DFT results

## Sr2ScGaS5 (Cmc21), at 300 K
r²SCAN results
size of cubic forces relative to harmonic forces in per cent for classical thermal motion: 20
four-phonon percentage of the total scattering rate of heat-carrying phonons: 8
100 × κC/(κP + κC): 7

## HfS4Sn (P3m1, No. 156), -0.75% equibiaxial strain in (0001)
PBEsol on HSE06 bands with spin–orbit coupling results
μn (directional avg., T = 300 K): 27.33 cm²/(V s)
mean electron mobility in the plane of strain at 300 K: 39.87 cm²/(V s)
mobility of electrons along the normal to the strained plane at T = 300 K: 2.260 cm²/(V s)
direction-averaged hole drift mobility at 300 K: 44.93 cm²/(V s)
in-plane averaged hole mobility μh (strained plane, T = 300 K): 66.74 cm²/(V s)

## RbCdCrBr6 (P312)
r²SCAN+U+rVV10 shifted to the HSE06 gap results
n⊥c (λ = 589 nm): 1.95
c-axis refractive index at 589 nm: 1.90

## cobalt monoselenide, S-on-Se substitution (S_Se) in a sheet, 1-in-18 replacement
r²SCAN results
substitution energy: -0.53 eV

## W2NiAl3 (R-3m)
OFR2 results
remark: doubtful: it includes the strain energy of another functional's geometry
formation energy from the elements: -0.27 eV atom⁻¹

## bixbyite-type Pr2O3(110)/GaAs(110)
r²SCAN+rVV10 results
work of separation (WoS): 1.43 J/m^2
shortest distance across the interface: 1.89 Å
interfacial dipole: -2.76 eV

## C34H24F6MnN4O8 (P-1)
r²SCAN+rVV10 results
mean atoms-in-molecules (AIM) basin volume for N: 14.5 Å³
mean atoms-in-molecules (AIM) basin volume for H: 5.0 Å³
mean atoms-in-molecules (AIM) basin volume for Mn: 10.2 Å³
mean atoms-in-molecules (AIM) basin volume for C: 9.3 Å³
mean atoms-in-molecules (AIM) basin volume for O: 16.8 Å³
mean atoms-in-molecules (AIM) basin volume for F: 15.6 Å³

## C8H15F6N2P (P21/m)
r²SCAN+rVV10 results
me*: 7.70 mₑ

## BiF6Fr2K (Fm-3m, No. 225)
r²SCAN results
stiffness matrix element C11: 67.2 GPa
stiffness matrix element C12: 14.9 GPa
stiffness matrix element C44: 10.8 GPa

## LaSc5 (R32, No. 155)
r²SCAN results
mean atoms-in-molecules (AIM) basin volume for La: 42.5 Å³
mean atoms-in-molecules (AIM) basin volume for Sc: 22.1 Å³

## Ca2ZrMoO6 (P21/c)
r²SCAN+U results
Curie–Weiss temperature: -10 K

## B2SSbZr4 (P-6m2, No. 187)
r²SCAN results
electron-phonon coupling constant λ: 0.282